Computed values

Ag2TiTeO6 in R3 / DFT-PBE / volume of the unit cell (hexagonal axes, Z = 3): 411.0 Å³ / volume per atom: 13.70 Å³
In1 N2 P1 in P3m1 / PBE+D3(BJ) / volume of the unit cell (4 atoms): 55.39 Å³ / volume per atom: 13.85 Å³
wurtzite cadmium(II) telluride / DFT-PBEsol / volume of the unit cell: 135.5 Å³ / number of atoms in the cell: 4
Bi1 I1 Zn1 in Cmcm / DFT (LDA) / volume of the unit cell: 408.9 Å³ / number of atoms in the cell: 12